Within r2SCAN meta-GGA, monoclinic GeIrSe [P2$_{1}$] (at a temperature of 600 K) is found to have a frequency below which phonons contribute 50% of κ$_{L}$ in 100 nm grains of 78 cm-1 and a frequency below which phonons contribute 90% of κ$_{L}$ in 100 nm grains of 137 cm-1.
Within HSE06 hybrid DFT, rhombohedral Po (polonium) [R-3m] is found to have a computed E$_{gap}$ of 0.0 eV. As measured, it has a band gap of 0 eV (β, simple rhombohedral, metallic, no gap).